DFT results

At the r²SCAN+rVV10 level, BaPb2Sn3Se6 (C2/m) shows a ΔE_hull of 61 meV/atom, a cohesive energy (E_coh) of 3.73 eV/atom, a mass per unit volume of 6.51 g cm⁻³ and a formation energy per atom including spin-orbit coupling of -0.773 eV/atom.
According to DFT (r2SCAN), a (001)-oriented surface of tetragonal YOF (terminated by half a layer of F over Y) has a specific surface energy of 1.0 J/m^2.
According to DFT (r2SCAN), Ho2Ni12As7 (P-6) has a plasma frequency of 1.95 eV, an rms electron group velocity at E_F of 1.92 ×10⁵ m/s, a ρλ of 27.9 ×10⁻¹⁶ Ω m², a lowest plasma frequency ω_p of 1.29 eV, a maximum plasma frequency of 2.84 eV and a ρ × λ (best axis) of 14.6 ×10⁻¹⁶ Ω m².
At the DFT (r2SCAN) level, Y3RuIr2 (P-3m1) shows a reflectance dip wavelength of 430 nm and a reflectance at the local minimum of the reflection spectrum of 32 %.